Task: estimate the r2SCAN+rVV10 result for Si at an interstitial site (Si_i) in InP (remark: with one P atom pushed out of its site).
Answer: volume that one added Si atom takes up 22.1 Å³